DFT results

## C17H18Br2N2O [C2/c]
r2SCAN+rVV10 shifted to the HSE06 gap results
real part of the refractive index at 589 nm with the electric field 64° off the a axis: 1.64
n (E ∥ b, λ = 589 nm): 1.99
refractive index at 25° from [001] at a wavelength of 589 nm: 2.38

## KTl2AgF8 [Pmmm, orthorhombic]
r2SCAN shifted to the HSE06 gap results
na(589 nm): 1.78
n (E ∥ b, λ = 589 nm): 1.76
refractive index at 589 nm for light polarized along c: 1.77

## Na3TmSi2O7 [P63, hexagonal]
r2SCAN shifted to the HSE06 gap results
refractive index perpendicular to the c axis at 589 nm: 1.59
refractive index at 589 nm for light polarized along c: 1.60

## Na6OCl4 [R-3c]
r2SCAN shifted to the HSE06 gap results
refractive index perpendicular to the c axis at 589 nm: 1.60
refractive index at 589 nm for light polarized along c: 1.59